Crystal & Symmetry & System & Theory & Result \\
\hline
SrCu & I4/mmm & - & PET-OMAD-S (machine-learned potential) & formation energy per atom 0.05 eV per atom \\
MgOsF$_6$ & R$\bar{3}$ & - & r²SCAN & osmium site moment 1.03 μB \\
LiBaNiF$_6$ & Cc & - & HSE & calculated direct band gap 3.28 eV \\
HfPdNi$_2$Ge$_2$ & P4mm & +2% isotropic strain within the (001) plane & WC & average DOS within approximately ±0.2 eV of the Fermi level 0.964 states/eV per atom \\
C$_6$H$_{20}$BGaO & P$\bar{1}$ & - & r2SCAN+rVV10 & energy separation between the two highest valence bands 0.00 eV \\
W7Mo5 & Cmmm & - & r²SCAN & calculated energy band gap 0.00 eV \\
dicesium carbonate & P2$_1$/c & - & HSE & ε$_∞$ 2.47; n 1.57; birefringence Δn 0.068; sub-bandgap reflectance 0.050; electronic polarizability 9.99 Å³ per formula unit \\
V$_3$W$_2$Mo$_3$ (100) surface & Immm & thickness t = 7.7 Å & vdW-DF3-opt2 & workfunction 4.31 eV \\
VNi$_3$P$_3$ & Pbam & - & GGA-PBEsol & net spin moment 0.00 Bohr magnetons per atom \\
CaTi$_4$O$_9$ & P4/n & - & r²SCAN & averaged Ca self-IFC 122 N/m; averaged Ti self-IFC 488 N/m; averaged O self-IFC 237 N/m \\
YSi$_2$(10$\bar{1}$0) (P6/mmm)/NdS(100) (Fm$\bar{3}$m) & - & - & r2SCAN+rVV10 & separation work 1.45 J/m²; minimum interfacial distance 3.06 Å; Φ(YSi$_2$) − Φ(NdS) 2.12 eV \\
AlN–In$_{0.0625}$Al$_{0.1875}$Ga$_{0.75}$N heterointerface, coherently strained to (0001)-oriented AlN & - & - & HSE06 + spin-orbit coupling & E$_c$(In$_{0.0625}$Al$_{0.1875}$Ga$_{0.75}$N) - E$_c$(AlN) -1.430 eV; calculated energy gap of AlN 5.636 eV; calculated energy gap of In$_{0.0625}$Al$_{0.1875}$Ga$_{0.75}$N 3.364 eV \\